Calculated properties

* α-MgPd3 (#139), species: O2: r²SCAN exothermicity of the O2 uptake reaction 8.49 eV per molecule, relative mass taken up as O2 in the first step 1.9 %